Simulation summary

Mn2ZnGaGe2 [P4mm, #99] / DFT (r2SCAN) / unit cell volume (6 atoms): 95.88 Å³
CsBiTe2 [R-3m, #166] / DFT (PBE) / unit cell volume (hexagonal axes): 506.2 Å³ / number of formula units Z: 3 / volume per atom: 42.18 Å³
Li2Zn3Te4 [P-43m, #215] / SevenNet-0 (machine-learned potential) / unit cell volume (Z = 1): 247.9 Å³
ordered PtS0.5Se1.5 [Cm, #8] / rev-vdW-DF2 / unit cell volume (12 atoms): 240.2 Å³
CuAl5 [Amm2, #38] / MACE-MPA-0 (machine-learned potential) / unit cell volume: 187.0 Å³ / number of formula units Z: 2
W5MoNi2 [P-4m2, #115] / DFT (r2SCAN) / unit cell volume: 116.4 Å³ / number of formula units Z: 1
Mo2P [I4/mcm, #140] / DFT (r2SCAN) / unit cell volume (Z = 4): 168.0 Å³ / volume per atom: 14.00 Å³
Cu2NiPt [P4/mmm, #123] / hybrid DFT (HSE06) / unit cell volume: 49.78 Å³ / number of formula units Z: 1 / volume per atom: 12.44 Å³
Sb2S3 [C2/m, #12] / PBE+D3 / unit cell volume (Z = 4): 506.2 Å³ / volume per atom: 25.31 Å³
Si4C4HCl [P3m1, #156] / DFT (r2SCAN) / unit cell volume: 114.1 Å³ / number of atoms in the cell: 10 / volume per atom: 11.41 Å³
CaMgSb [I4/mmm, #139] / hybrid DFT (HSE06) / unit cell volume: 321.1 Å³ / number of formula units Z: 4
Ti8Co7Ir [I4/mmm, #139] / DFT (r2SCAN) / unit cell volume: 434.5 Å³ / number of atoms in the cell: 32 / volume per atom: 13.58 Å³